According to r2SCAN, Pd4Zn3Si (I4/mmm) has a colour CIELAB (L*) of 78, a colour CIELAB (a*) of 8, a colour CIELAB (b*) of 21 and a colour CIELAB (C*) of 22.
According to PET-OMat-S (machine-learned potential), stannite Cu2ZnSiS4 (I-42m) has a bulk modulus of 80 GPa.
At the r2SCAN+rVV10 level, CuC3N2H4Cl3 (P-1, triclinic) shows an energy above hull of 180 meV/atom, a cohesive energy of 4.19 eV/atom and a density of 2.41 g/cm³.
At the r2SCAN level, KLi2F3 (Immm, orthorhombic) ((010) in-plane biaxial strain of +0.8%) shows a volume of 11 Å³ per atom.
According to r2SCAN, the 119Sn Mössbauer spectrum of Ba3SrSn2 (Ibam) has an isomer shift against CaSnO3 or SnO2 (Sn) of 1.91 mm/s, a quadrupole splitting (Sn) of -0.23 mm/s, a field gradient Vzz (Sn) of 2.79 ×10²¹ V/m² and a field gradient's asymmetry (Sn) of 0.04.
At the r2SCAN+rVV10 level, Cs2RuBr5Cl (I4mm) shows an electron density of states mass of 13 m_e, an effective density of conduction states at 300 K of 1.2e+21 per cm³, a distance to the next conduction band of its spin of 0.00 eV, a hole mass of 3.1 m_e, a hole density of states mass of 3.8 m_e and an effective density of valence states at 300 K of 1.9e+20 per cm³.
According to r2SCAN+SOC, YFe (P63/mmc, hexagonal) has an orbital moments (spins along c, Y) of -0.001 μB.
According to r2SCAN+rVV10, amorphous Si3H2 (2.170 g/cc) (remark: a learned potential made the glass) has a pressure of 7.0 GPa.
At the r2SCAN+rVV10 shifted to the HSE06 gap level, La2OSBr2 (Pmc21, orthorhombic) shows a refractive index at 589 nm (along a) of 2.22, a refractive index at 589 nm (along b) of 2.14 and a refractive index at 589 nm (along c) of 2.21.
At the r2SCAN+rVV10 level, Cs3RbK2As2 (P3m1, trigonal) shows an energy above hull of 3 meV/atom, a cohesive energy of 1.86 eV/atom and a density of 3.51 g/cm³.
At the r2SCAN level, germanium incorporated on the carbon sublattice (site 3 of 8) in 24R-SiC (12.5% Ge doping) shows a lattice constant a of 3.098 Å, a lattice constant c of 64.79 Å, a mean distance from the doped site to its 4 nearest neighbours of 2.406 Å and a change in volume per atom of 8.539 %.
According to r2SCAN, YNi3Cu9 (C2/m) has a field gradient Vzz (Y) of 1.77 ×10²¹ V/m² and a field gradient's asymmetry (Y) of 0.51.